First-principles data

* ZrSe2 in R-3m: r²SCAN+rVV10 vib. entropy (50 K) 13.8 J/(mol K), vib. entropy (100 K) 40.5 J/(mol K), vib. entropy (200 K) 82.5 J/(mol K), vib. entropy (298 K) 110.4 J/(mol K), vib. entropy (600 K) 161.1 J/(mol K), vib. entropy (1000 K) 199.2 J/(mol K)